First-principles data

crystal & symmetry & functional & result \\
\hline
tetragonal BaSr$_2$Eu$_2$Cl$_{10}$ & I4/mmm & r²SCAN+rVV10 & zz component of the Ba electric-field-gradient tensor in its principal axis system -3.17 ×10²¹ V/m²; asymmetry parameter of the electric field gradient at Ba 0.00; Ba NQCC (absolute value) 18.1 MHz; highest pure quadrupole resonance frequency of barium 9.05 MHz; zz component of the Sr electric-field-gradient tensor in its principal axis system 0.16 ×10²¹ V/m²; asymmetry parameter of the electric field gradient at Sr 0.00 \\
orthorhombic Ca$_3$YIn$_2$ & Pmc2$_1$ & r²SCAN & zz component of the Y electric-field-gradient tensor in its principal axis system -3.53 ×10²¹ V/m²; asymmetry parameter of the electric field gradient at Y 0.42 \\
monoclinic Sc$_6$AsP$_3$S$_2$ & C2/m & r²SCAN & zz component of the As electric-field-gradient tensor in its principal axis system 0.69 ×10²¹ V/m²; asymmetry parameter of the electric field gradient at As 0.24; As NQCC (absolute value) 5.16 MHz; highest pure quadrupole resonance frequency of arsenic 2.61 MHz; zz component of the S electric-field-gradient tensor in its principal axis system -0.32 ×10²¹ V/m²; asymmetry parameter of the electric field gradient at S 0.78 \\
tetragonal HgZn(SCN)$_4$ & I$\bar{4}$ & r²SCAN & zz component of the Zn electric-field-gradient tensor in its principal axis system 1.13 ×10²¹ V/m²; asymmetry parameter of the electric field gradient at Zn 0.00; Zn NQCC (absolute value) 3.32 MHz; highest pure quadrupole resonance frequency of zinc 0.997 MHz; asymmetry parameter of the electric field gradient at C 0.01 \\
triclinic TlSbSeS & P$\bar{1}$ & r²SCAN+rVV10 & zz component of the Se electric-field-gradient tensor in its principal axis system 25.2 ×10²¹ V/m²; asymmetry parameter of the electric field gradient at Se 0.56; zz component of the S electric-field-gradient tensor in its principal axis system -10.5 ×10²¹ V/m²; asymmetry parameter of the electric field gradient at S 0.84; S NQCC (absolute value) 17.6 MHz; highest pure quadrupole resonance frequency of sulfur 9.79 MHz \\
triclinic tetrachloro(2,2'-bipyridine)platinum(IV) & P$\bar{1}$ & r²SCAN+rVV10 & zz component of the N electric-field-gradient tensor in its principal axis system -3.69 ×10²¹ V/m²; asymmetry parameter of the electric field gradient at N 0.09; N NQCC (absolute value) 1.82 MHz; highest pure quadrupole resonance frequency of nitrogen 1.41 MHz \\
triclinic C$_{16}$H$_{12}$Mn$_3$N$_2$O$_{16}$ & P$\bar{1}$ & r²SCAN+rVV10 & zz component of the N electric-field-gradient tensor in its principal axis system -7.66 ×10²¹ V/m²; asymmetry parameter of the electric field gradient at N 0.23; N NQCC (absolute value) 3.79 MHz; highest pure quadrupole resonance frequency of nitrogen 3.05 MHz \\
tetragonal Mg$_4$Ag$_3$Al & P4/mmm & r²SCAN & zz component of the Al electric-field-gradient tensor in its principal axis system -0.47 ×10²¹ V/m²; asymmetry parameter of the electric field gradient at Al 0.00; Al NQCC (absolute value) 1.66 MHz; highest pure quadrupole resonance frequency of aluminum 0.498 MHz \\
Ba3CuSb2O9 & Cc & r²SCAN+U & zz component of the Cu electric-field-gradient tensor in its principal axis system -20.1 ×10²¹ V/m²; asymmetry parameter of the electric field gradient at Cu 0.12; Cu NQCC (absolute value) 107 MHz; highest pure quadrupole resonance frequency of copper 53.6 MHz \\
Ca6PdIn3 & P21/m & r²SCAN & zz component of the Pd electric-field-gradient tensor in its principal axis system 2.96 ×10²¹ V/m²; asymmetry parameter of the electric field gradient at Pd 0.98; Pd NQCC (absolute value) 47.2 MHz; highest pure quadrupole resonance frequency of palladium 12.5 MHz \\
rhombohedral Tl$_4$MgCl$_6$ & R$\bar{3}$c & r²SCAN+rVV10 & zz component of the Mg electric-field-gradient tensor in its principal axis system -0.006 ×10²¹ V/m²; asymmetry parameter of the electric field gradient at Mg 0.00; Mg NQCC (absolute value) 0.028 MHz; highest pure quadrupole resonance frequency of magnesium 0.008 MHz; zz component of the Cl electric-field-gradient tensor in its principal axis system 2.60 ×10²¹ V/m²; asymmetry parameter of the electric field gradient at Cl 0.57 \\
orthorhombic KCaAlF$_6$ & Imma & r²SCAN & zz component of the K electric-field-gradient tensor in its principal axis system 1.24 ×10²¹ V/m²; asymmetry parameter of the electric field gradient at K 0.29; K NQCC (absolute value) 1.81 MHz; highest pure quadrupole resonance frequency of potassium 0.920 MHz; zz component of the Ca electric-field-gradient tensor in its principal axis system 4.65 ×10²¹ V/m²; asymmetry parameter of the electric field gradient at Ca 0.82 \\